First-principles data

[HSE06] F6RbRe (#166): calculated Eg^dir = 1.83 eV
[r2SCAN with HSE06's shift] amorphous (ZnO)0.8(SiO2)0.2 (remark: a learned potential made the glass): optical constant n at 633 nm = 1.880
[HSE06] Cl10Gd6Ir (#2): calculated Eg^dir = 0.68 eV, calculated band gap in the presence of spin-orbit coupling = 0.54 eV
[r²SCAN] Ag2ZnIn2 (C2/c): reflectance at a wavelength of 450 nm = 81 %, reflectance at a wavelength of 550 nm = 80 %, reflectance at a wavelength of 633 nm = 82 %, reflectance at a wavelength of 650 nm = 82 %
[r2SCAN+U] FeMn2O24P6Ti3 (#146): volume scaling exponent of the magnetic moment = 0.02, bulk modulus = 127 GPa
[r²SCAN] Pt3SnY4 (#25): lightness in the CIE L*a*b* color space = 73, CIELAB red-green coordinate a* = 2, b* value = 0.00, C*ab = 2
[r²SCAN] Zr4RhIn (P4/mmm): lowest Γ-point phonon frequency excluding acoustic modes (imaginary reported as negative) = 72.26 cm-1
[r²SCAN] La2W3O12 (C2/c), at 300 K: lattice thermal conductivity κL = 1.7 W/(m K), isotope-pure lattice thermal conductivity (LTC) = 1.7 W/(m K), lattice thermal conductivity including grain-boundary scattering (100 nm grains) = 1.4 W/(m K), thermal diffusivity due to phonons = 0.83 mm²/s, isochoric heat capacity Cv = 2.05 MJ/(m³ K), heat-capacity-weighted anharmonic linewidth-to-frequency ratio in percent = 2.9
[r2SCAN with spin–orbit coupling] CaRh2Si2 (#139), electrons (remark: The undoped crystal's own electrons and holes change the coefficient by 10 μV/K or more up to 10²¹ per cm³ at 300 K, up to 10²¹ at 600 K and up to 10²¹ at 900 K, and the second set's often at heavier doping and lower temperature too. Those values, of which some even have their sign reversed, hang on the overlap, and on giving electrons and holes the same relaxation time. HSE06 gives these bands no gap): Seebeck coefficient (1e+18 cm⁻³ doping, 300 K) = 0 μV K⁻¹, Seebeck coefficient (1e+19 cm⁻³ doping, 300 K) = 0 μV K⁻¹, Seebeck coefficient (1e+20 cm⁻³ doping, 300 K) = 0 μV K⁻¹, Seebeck coefficient (1e+21 cm⁻³ doping, 300 K) = 0 μV K⁻¹
[r2SCAN+rVV10 with HSE06 band edges] HgCdS2 (Pmn21), interstitial S (remark: further charges may be stable): 0–0 transition energy for electron capture starting from charge state +1 = 0.69 eV, reorganisation energy λ for electron capture by a centre of charge +1 = 0.46 eV, mean phonon energy ħω for electron capture at q = +1 = 31 meV, classical energy barrier to non-radiative electron capture by the defect in charge state +1 = 0.03 eV
[r²SCAN] Nb2O6Sb (#15): ΔHf = -2.45 eV per atom
[r²SCAN] LaRh2Zn2 (#139): stiffness coefficient c11 = 145 GPa, stiffness coefficient c12 = 98.0 GPa, stiffness coefficient c13 = 84.6 GPa, stiffness coefficient c33 = 167 GPa, stiffness coefficient c44 = 16.5 GPa, stiffness coefficient c66 = 44.7 GPa